alpha-tungsten monoboride (WB) by r2SCAN meta-GGA → isochoric heat capacity (50 K) 6.2 J/(mol K), isochoric heat capacity (100 K) 17.2 J/(mol K), isochoric heat capacity (200 K) 29.4 J/(mol K), isochoric heat capacity (298 K) 37.2 J/(mol K), isochoric heat capacity (600 K) 45.8 J/(mol K), isochoric heat capacity (1000 K) 48.4 J/(mol K); vs measured: heat capacity = 33.52 J/(mol K) (298.16 K)
Ni4Zn3 in R-3, no. 148 by r2SCAN meta-GGA → energy above hull 24 meV/atom, cohesive energy 3.48 eV/atom, states at Fermi level 0.61 per eV per atom, unenhanced Sommerfeld coefficient 10.01 mJ/(mol K²), density 8.98 g/cm³
Ba5Ho8Mn4O21 in I4/m, no. 87 by r²SCAN+U → vibrational entropy (50 K) 80 J/(mol K), vibrational entropy (100 K) 277 J/(mol K), vibrational entropy (200 K) 661 J/(mol K), vibrational entropy (298 K) 958 J/(mol K), vibrational entropy (600 K) 1562 J/(mol K), vibrational entropy (1000 K) 2033 J/(mol K)
ThRu4B4 in I4_1/acd, no. 142 by r2SCAN meta-GGA → energy above hull 0.0 meV/atom, cohesive energy 6.79 eV/atom, states at Fermi level 0.13 per eV per atom, unenhanced Sommerfeld coefficient 2.70 mJ/(mol K²), density 10.49 g/cm³, formation energy with spin-orbit coupling -0.583 eV/atom
MnOsSi2 in P2_1, no. 4, at p = 3 GPa by PBEsol+DMFT → electronic heat capacity coefficient γ 11.800 mJ/(mol K²)
TiFePt3 in C2/c by r2SCAN meta-GGA → energy above hull 72 meV/atom, cohesive energy 5.95 eV/atom, states at Fermi level 0.67 per eV per atom, unenhanced Sommerfeld coefficient 7.90 mJ/(mol K²), density 15.51 g/cm³, formation energy with spin-orbit coupling -0.659 eV/atom
Zr2Cr4Zn3C3 in C2/c, no. 15 by r2SCAN meta-GGA → energy above hull 34 meV/atom, cohesive energy 4.73 eV/atom, states at Fermi level 0.41 per eV per atom, unenhanced Sommerfeld coefficient 11.5 mJ/(mol K²), density 6.83 g/cm³
VCr3Rh12 in P4/mmm, no. 123 by r2SCAN meta-GGA → energy above hull 8 meV/atom, cohesive energy 5.24 eV/atom, states at Fermi level 0.97 per eV per atom, unenhanced Sommerfeld coefficient 36.6 mJ/(mol K²), density 11.03 g/cm³
Sm3AgSiS7 in P63 by r2SCAN meta-GGA → isochoric heat capacity (50 K) 76 J/(mol K), isochoric heat capacity (100 K) 163 J/(mol K), isochoric heat capacity (200 K) 241 J/(mol K), isochoric heat capacity (298 K) 269 J/(mol K), isochoric heat capacity (600 K) 290 J/(mol K), isochoric heat capacity (1000 K) 296 J/(mol K)
a-Si-B-O-N (cation ratio Si:B = 55:45, N/(N+O) = 0.37) by r²SCAN+rVV10 (remark: a learned potential made the glass) → vibrational entropy at 300 K 1.38 k_B per atom, zero-point energy 120 meV/atom
Ni4Ga3Al in P4/mmm, no. 123 by r2SCAN meta-GGA → energy above hull 28 meV/atom, cohesive energy 4.28 eV/atom, states at Fermi level 0.40 per eV per atom, unenhanced Sommerfeld coefficient 7.60 mJ/(mol K²), density 8.24 g/cm³
TaPd in P4/mmm, no. 123 by PET-OMAD-S (machine-learned potential) → entropy at 298.15 K 74.64 J/(mol K)
NiPt in P3m1, no. 156, (11-20)-oriented surface, t_film = 4.0 Å by PBEsol+DMFT → electronic heat capacity coefficient γ 27.06 mJ/(mol K²)
Y3PdAu2 in P4/mmm by r2SCAN meta-GGA → energy above hull 45 meV/atom, cohesive energy 4.79 eV/atom, states at Fermi level 0.65 per eV per atom, unenhanced Sommerfeld coefficient 9.24 mJ/(mol K²), density 9.43 g/cm³, formation energy with spin-orbit coupling -0.920 eV/atom
tetragonal molybdenum monoboride by r²SCAN with the coupling to phonons → Sommerfeld coefficient γ in r2SCAN, with any correction for spin-orbit coupling 2.03 mJ/(mol K²); vs measured: MoB (phase not stated): Sommerfeld coefficient = 2.32 mJ/(mol K²)
MnSbSe4 in P2/m, no. 10 by r²SCAN+rVV10 → vibrational entropy (50 K) 28.2 J/(mol K), vibrational entropy (100 K) 83.4 J/(mol K), vibrational entropy (200 K) 168.6 J/(mol K), vibrational entropy (298 K) 224.4 J/(mol K), vibrational entropy (600 K) 326.4 J/(mol K), vibrational entropy (1000 K) 402.0 J/(mol K)